DFT results

crystal	symmetry	case	experiment	theory	remark	result
Nb2SiB	R-3m	-	-	GGA-PBE	-	formation enthalpy -0.42 eV atom⁻¹
antifluorite lithium telluride	-	under uniaxial strain of +2.4% in the [111] direction, other dimensions fixed	-	PBE+D3	doubtful	direction-averaged hole mass m_h (harmonic mean) 0.376 m_0; strain energy 4.590 meV per atom; tension-positive uniaxial stress 3.570 GPa
Na2HgSnS4	Pc	-	-	r2SCAN+rVV10	-	volumetric mass density 3.83 g/cm^3; cohesive energy 3.13 eV atom⁻¹
calcium chloride	I4_1/amd	-	-	r2SCAN, harmonic	-	minimum optical phonon frequency at q = 0 (r2SCAN, imaginary given as negative) 54 cm^-1; r2SCAN wavenumber of the highest optical mode at Γ excluding the non-analytical term 254 cm^-1; r2SCAN frequency of the softest cell-doubling mode (imaginary shown as negative) 26 cm^-1; r2SCAN most negative phonon frequency (0 if no imaginary modes) 0 cm^-1; r²SCAN maximum phonon frequency ω_max 322 cm^-1; first moment of the normalized r2SCAN phonon density of states 155 cm^-1
ordered In0.5Ga0.5N	P-4m2	-	-	MS2	-	formation enthalpy -0.15 eV atom⁻¹
ordered In0.5Al0.5N	R3m	-	-	PET-OMAD-S (machine-learned potential)	-	elastic stiffness coefficient c44 57.91 GPa; Hill-averaged Poisson ratio 0.303; Vickers hardness H_V from an empirical formula 10.85 GPa; longitudinal wave velocity of the polycrystalline aggregate 6.823 km s⁻¹; aggregate shear-wave velocity V_S 3.627 km s⁻¹; θ_D^el 514.4 K
RbMgAlF6	Imma	-	-	HSE	-	theoretical band gap 8.91 eV
Pb2ZnTe3	P-3m1	-	-	GGA-PBEsol	-	average volume per atom 29.6 A^3/atom
samarium oxybromide	P4/nmm	-	density = 6.616 g/cm³	r2SCAN+rVV10	-	volumetric mass density 6.66 g/cm^3; formation energy with respect to competing phases -141 meV per atom
VWCN	R3m	-	-	DFT-LDA	-	theoretical band gap 0.00 eV
MoO2Cl2·H2O	Pmn2_1	-	-	r2SCAN+D4	-	volumetric mass density 2.95 g/cm^3; formation energy with respect to competing phases -3 meV per atom
Al2CGe	P6_3/mmc	-	-	MACE-MPA-0 (machine-learned potential)	-	lowest zone-center optical phonon frequency (negative if imaginary) 41.20 cm^-1